Calculations on PbCd₂S₃ (space group P1, triclinic) with RPBE (remark: doubtful: the cells may differ in a second way, such as a distortion that only some of them made, so their differences needn't come from the stated change) yield a volume of the unit cell (6 atoms) of 164.7 Å³.
Calculations on C5Si (space group P-3m1) with GFN1-xTB (tight binding) yield a volume of the unit cell of 87.37 Å³, a number of formula units Z of 2 and a volume per atom of 7.280 Å³.
With LDA, we obtain for SrPb₂As₂ (space group P3̄m1, trigonal) a volume of the unit cell (Z = 1) of 145.8 Å³.
Calculations on Ti₁₀Hg₇N₆ (space group P2/m, monoclinic) with r²SCAN yield a volume of the unit cell (46 atoms) of 686.8 Å³.
Calculations on Ti₂PdNi₂ (space group P4/mbm, tetragonal) with EAM (force field) yield a volume of the unit cell of 149.0 Å³ and a number of formula units Z of 2.
Calculations on In₂AlGaSe₄ (space group P1, triclinic) with PET-OMAD-S (machine-learned potential) yield a volume of the unit cell of 204.9 Å³ and a number of atoms in the cell of 8.
Calculations on MnNi₂Pd₃Ge₃ (space group Amm2, orthorhombic) with SevenNet-0 (machine-learned potential) yield a volume of the unit cell of 257.4 Å³ and a number of atoms in the cell of 18.
With PBEsol, we obtain for LiRhGa2 (space group Fm-3m) a volume of the unit cell of 214.9 Å³ and a number of atoms in the cell of 16.